Computed values

zinc hydrazinecarboxylate (space group Pc, no. 7) by r2SCAN+rVV10 → bulk over shear modulus 1.87, longitudinal sound speed 4.50 km/s, transverse sound speed 2.51 km/s, mean sound speed 2.80 km/s, Debye temperature 414 K, minimum lattice thermal conductivity 1.3 W/(m K)
Ca3ZnO4 (space group P4/mmm) by DFT (r2SCAN) → bulk over shear modulus 1.55, longitudinal sound speed 7.53 km/s, transverse sound speed 4.43 km/s, mean sound speed 4.91 km/s, Debye temperature 625 K, minimum lattice thermal conductivity 1.7 W/(m K)
Sn₂NiY₆ (space group P6̄2m, no. 189) by DFT (r2SCAN) (remark: metallic, and in good metals electrons carry most of the heat) → bulk over shear modulus 2.60, longitudinal sound speed 4.10 km/s, transverse sound speed 2.07 km/s, mean sound speed 2.32 km/s, Debye temperature 229 K, minimum lattice thermal conductivity 0.50 W/(m K)
CsTe₄ (space group P2₁/c, no. 14) by r2SCAN+rVV10 → bulk over shear modulus 2.31, longitudinal sound speed 2.30 km/s, transverse sound speed 1.21 km/s, mean sound speed 1.35 km/s, Debye temperature 117 K, minimum lattice thermal conductivity 0.22 W/(m K)
K₂Co₃V₂O₁₀H₂ (space group C2/m, no. 12) by r2SCAN+U → bulk over shear modulus 2.20, longitudinal sound speed 5.46 km/s, transverse sound speed 2.91 km/s, mean sound speed 3.25 km/s, Debye temperature 422 K, minimum lattice thermal conductivity 1.2 W/(m K)
Zr4Ni (space group I4/mmm) by DFT (r2SCAN) (remark: metallic, and in good metals electrons carry most of the heat) → bulk over shear modulus 2.68, longitudinal sound speed 4.78 km/s, transverse sound speed 2.38 km/s, mean sound speed 2.67 km/s, Debye temperature 292 K, minimum lattice thermal conductivity 0.71 W/(m K)
In₄Ti₅Hf (space group P4/mmm, no. 123) by DFT (r2SCAN) (remark: metallic, and in good metals electrons carry most of the heat) → bulk over shear modulus 1.61, longitudinal sound speed 4.96 km/s, transverse sound speed 2.89 km/s, mean sound speed 3.21 km/s, Debye temperature 355 K, minimum lattice thermal conductivity 0.83 W/(m K)
PdRh₆Ru (space group P4/mmm, no. 123) by DFT (r2SCAN) (remark: metallic, and in good metals electrons carry most of the heat) → bulk over shear modulus 1.78, longitudinal sound speed 6.23 km/s, transverse sound speed 3.53 km/s, mean sound speed 3.93 km/s, Debye temperature 487 K, minimum lattice thermal conductivity 1.3 W/(m K)
VO(SO4)·6H2O (space group P-1) by r2SCAN+U+rVV10 → bulk over shear modulus 2.20, longitudinal sound speed 4.71 km/s, transverse sound speed 2.51 km/s, mean sound speed 2.80 km/s, Debye temperature 406 K, minimum lattice thermal conductivity 1.3 W/(m K)
CsCl-type rubidium iodide (space group Pm3̄m, no. 221) by r2SCAN+rVV10 → bulk over shear modulus 1.66, longitudinal sound speed 2.58 km/s, transverse sound speed 1.49 km/s, mean sound speed 1.65 km/s, Debye temperature 142 K, minimum lattice thermal conductivity 0.26 W/(m K); vs measured: RbI (Fm-3m): longitudinal speed of sound = 2.24 km/s (298 K); RbI (NaCl structure, Fm-3m): transverse speed of sound = 1.179 km/s (polycrystal, derived from elastic constants and density, VRH average); RbI (rock salt, Fm-3m): Debye temperature = 107.3 K (295 K, from elastic constants, Hill average of measured single-crystal constants, ultrasonic pulse)
CrAl₂F₉ (space group P3̄m1, no. 164) by r2SCAN+U → bulk over shear modulus 1.80, longitudinal sound speed 8.58 km/s, transverse sound speed 4.85 km/s, mean sound speed 5.39 km/s, Debye temperature 695 K, minimum lattice thermal conductivity 1.9 W/(m K)
SrTi2O5 (space group C2) by DFT (r2SCAN) → bulk over shear modulus 2.10, longitudinal sound speed 7.07 km/s, transverse sound speed 3.82 km/s, mean sound speed 4.26 km/s, Debye temperature 550 K, minimum lattice thermal conductivity 1.5 W/(m K)